First-principles data

[DFT (LDA)] ordered Ga₀.₅Al₀.₅N (Cm, no. 8): unit cell volume (24 atoms) = 256.7 Å³, volume per atom = 10.70 Å³